Computed values

compound  space group  method  result
CsRbSnF4  I4mm  r2SCAN+rVV10  volume of the conventional unit cell 318.8 Å³; number of atoms in the cell 14
Ba2ScVO6  Fm-3m, cubic  LDA  volume of the conventional unit cell (40 atoms) 499.3 Å³
Li5Sr2Ag5  Pmmm, orthorhombic  r2SCAN  volume of the conventional unit cell 259.0 Å³; number of formula units Z 1
BaSrN2Cl  P-1, triclinic  HSE06  volume of the conventional unit cell 217.9 Å³; number of formula units Z 2
ScAlSi  I41md  vdW-DF-cx  volume of the conventional unit cell 218.5 Å³; number of formula units Z 4; volume per atom 18.21 Å³
zinc-blende cadmium selenide  F-43m, cubic  LDA  volume of the conventional unit cell (8 atoms) 217.8 Å³
TaAlRu3  Cmcm, orthorhombic  HSE06  volume of the conventional unit cell (Z = 4) 285.5 Å³; volume per atom 14.27 Å³
manganese disulfide  P-3m1, trigonal  rVV10  volume of the conventional unit cell (3 atoms) 54.29 Å³
Ba2PtBiN  P4/mmm, tetragonal  r2SCAN+rVV10  volume of the conventional unit cell (Z = 1) 139.6 Å³; volume per atom 27.92 Å³
Ni7Si2Sb  I4/mmm, tetragonal  r2SCAN  volume of the conventional unit cell 245.6 Å³; number of formula units Z 2; volume per atom 12.28 Å³
Sc2MnPt9  P4/mmm, tetragonal  PBEsol  volume of the conventional unit cell (Z = 1) 181.6 Å³; volume per atom 15.14 Å³
copper zinc silicon selenide  I-42m, tetragonal  r2SCAN  volume of the conventional unit cell 337.9 Å³; number of atoms in the cell 16
InGa4AsBi4  R3m, rhombohedral  PET-OMat-S (machine-learned potential)  volume of the conventional unit cell (hexagonal axes, 30 atoms) 991.1 Å³
CsRbH2Br4  I422, tetragonal  vdW-DF-cx  volume of the conventional unit cell 510.2 Å³; number of formula units Z 2; volume per atom 31.89 Å³
HfZrSi  Ima2, orthorhombic  r2SCAN  volume of the conventional unit cell 227.6 Å³; number of atoms in the cell 12; volume per atom 18.97 Å³
Na3BSe3  C2/c, monoclinic  LDA  volume of the conventional unit cell 615.7 Å³; number of formula units Z 4